{"formula": "MgSiO3", "sg": "R-3c", "expt.": "MgSiO3 (bridgmanite (perovskite)): bulk modulus = 253 GPa (polycrystal, 298 K, adiabatic, Brillouin scattering)", "xc": "DFT (PBEsol)", "bulk modulus [GPa]": 108}
{"formula": "ZrCu2Zn", "sg": "Fm-3m", "xc": "r2SCAN+rVV10", "computed Eg [eV]": 0.00}
{"formula": "lead(II) chloride", "sg": "Fm-3m", "expt.": "PbCl2 (Pnma): electronic permittivity = 4.5 (square of refractive index)", "xc": "DFT (r2SCAN)", "high-frequency dielectric constant": 4.25, "minimum optical vibrational frequency [cm⁻¹]": 68, "highest zone-centre vibrational frequency including the LO shift [cm⁻¹]": 192}
{"formula": "gamma-potassium nitrate", "xc": "r2SCAN, for one domain at 0 K", "absolute c-axis piezoelectric strain coefficient d33 [pC/N]": 25.9}
{"formula": "ScNbB4", "sg": "P6/mmm", "xc": "DFT (r2SCAN)", "mass per unit volume [g/cm3]": 5.27, "cohesion energy [eV per atom]": 6.81, "Fermi-level density of states [per eV per atom]": 0.15}
{"formula": "bcc tungsten", "xc": "RPBE", "DOS near EF (about ±0.2 eV) [states/eV per atom]": 0.438, "average Fermi velocity [10⁵ m/s]": 7.936}
{"formula": "LuAgNb4O12", "sg": "P-1", "xc": "PET-MAD-S 1.6 (machine-learned potential)", "lowest optical phonon frequency at Γ (imaginary shown as negative) [cm⁻¹]": 38.69}
{"formula": "CoMoO(PO4)", "sg": "C2/c", "case": "transition: Néel", "xc": "r2SCAN+U fit to orders, Monte Carlo", "Néel temperature TN from a fit to the energies of magnetic orderings [K]": 134}